Calculations on Mg3SeS2 (space group Cc) with derived from HSE06, and from the study of self-trapping (r2SCAN, with the carrier's self-interaction removed), with any spin-orbit correction yield a computed conduction band minimum relative to the small hole polaron level, with any spin-orbit correction to E_g of 3.11 eV.

With DD-r2SCANH with spin-orbit coupling, we obtain for SrZnSe₂O₆ (space group No. 14) a lowest direct band-to-band transition energy minus band gap in DD-r2SCANH of 0.05 eV.

Calculations on a substitutional vanadium impurity at the tantalum site in wolframite-type TaGaO₄ (space group No. 13) (at the allowed chemical potentials that minimize its formation energy) with r2SCAN with HSE06 band edges (remark: further charges may be stable) yield a ΔE_f(q = -1) with the Fermi energy at the VBM of 3.76 eV.

Calculations on AuCs₄H₂Cl (space group No. 10) with HSE06 yield a computed lowest direct bandgap of 2.89 eV, a computed E_g^SOC of 2.84 eV and a computed min. direct gap (incl. SOC) of 2.84 eV.

With r2SCAN, we obtain for Ca3Zn2Ga (space group P4/mmm) an average net Bader charge per Ca atom of 1.29 e, an average net Bader charge per Zn atom of -1.25 e and an average net Bader charge per Ga atom of -1.39 e.

Calculations on CuFeZr₂ (space group No. 123) with r2SCAN yield a shortest Zr–Cu distance of 2.80 Å and a shortest Zr–Fe distance of 2.80 Å.

With r2SCAN, we obtain for PtPd (space group No. 141) a computed E_g^SOC of 0.00 eV.

With r2SCAN, we obtain for CoCuS₄ (space group No. 10) a Cu 3d PDOS at E_F (states/eV/Cu atom) of 0.37, a Co 3d PDOS at E_F (states/eV/Co atom) of 0.67 and a S 3p PDOS at E_F (states/eV/S atom) of 0.30.

Calculations on a substitutional hafnium impurity at the silicon site in 4H-SiC (Wyckoff 2a (0, 0, 0), at the chemical potential limit that most favors the defect) with r2SCAN with HSE06 band edges yield a defect formation energy at mid-gap of 3.04 eV.

With r2SCAN, we obtain for Cu₅PtPd₂ (space group No. 139) a mean atoms-in-molecules (AIM) basin volume for Pd of 15.3 Å³, a mean atoms-in-molecules (AIM) basin volume for Pt of 17.9 Å³ and a mean atoms-in-molecules (AIM) basin volume for Cu of 10.9 Å³.

With PBEsol, we obtain for cubic perovskite MgRbCl₃ (-1% (110) biaxial strain) a softest optical mode frequency at q = 0 (negative if unstable) of 66.10 cm^-1, a one-third of the trace of the high-frequency dielectric tensor of 2.929 and a long-wavelength refractive index n_∞ averaged over polarisation directions of 1.712.

With r2SCAN with HSE06 band edges, we obtain for a nitrogen vacancy defect in Al₇YN₈ (space group No. 8) (Wyckoff 2a (0.7, 0, 0.01), at the chemical potential limit that most favors the defect) (remark: further charges may be stable) a ΔE_f(q = +3) with the Fermi energy at the VBM of -3.82 eV, a ΔE_f(q = +2) with the Fermi energy at the VBM of -2.58 eV, a ΔE_f(q = +1) with the Fermi energy at the VBM of -1.09 eV, a ΔE_f(q = 0) with the Fermi energy at the VBM of 2.91 eV, a ΔE_f(q = -1) with the Fermi energy at the VBM of 7.14 eV and a ΔE_f(q = -2) with the Fermi energy at the VBM of 11.84 eV.